Calculated properties

Q: What does r2SCAN meta-GGA give for LiCuO [No. 139]?
A: The vibrational entropy (50 K) is 4.8 J/(mol K), the vibrational entropy (100 K) is 16.8 J/(mol K), the vibrational entropy (200 K) is 41.1 J/(mol K), the vibrational entropy (298 K) is 61.8 J/(mol K), the vibrational entropy (600 K) is 107.1 J/(mol K) and the vibrational entropy (1000 K) is 143.7 J/(mol K).

Q: What does r2SCAN meta-GGA give for Zr$_{3}$Cu$_{4}$Si$_{4}$ [No. 71]?
A: The vibrational entropy (50 K) is 21 J/(mol K), the vibrational entropy (100 K) is 86 J/(mol K), the vibrational entropy (200 K) is 211 J/(mol K), the vibrational entropy (298 K) is 305 J/(mol K), the vibrational entropy (600 K) is 486 J/(mol K) and the vibrational entropy (1000 K) is 624 J/(mol K).

Task: estimate the r2SCAN meta-GGA result for Sr$_{3}$Mg$_{2}$Cu$_{2}$P$_{4}$ [No. 164].
Answer: vibrational entropy (50 K) 26 J/(mol K), vibrational entropy (100 K) 103 J/(mol K), vibrational entropy (200 K) 240 J/(mol K), vibrational entropy (298 K) 338 J/(mol K), vibrational entropy (600 K) 520 J/(mol K) and vibrational entropy (1000 K) 659 J/(mol K)

Task: estimate the r2SCAN meta-GGA result for BaZrTeO$_{6}$ [No. 163].
Answer: vibrational entropy (50 K) 21.6 J/(mol K), vibrational entropy (100 K) 60.3 J/(mol K), vibrational entropy (200 K) 132.3 J/(mol K), vibrational entropy (298 K) 193.5 J/(mol K), vibrational entropy (600 K) 327.6 J/(mol K) and vibrational entropy (1000 K) 436.5 J/(mol K)